Calculated properties

crystal & space group & theory & excitation energy of the lowest-lying bright excitonic state [eV] \\
\hline
KRhO2 & R3m & HSE06+BSE & 3.085 \\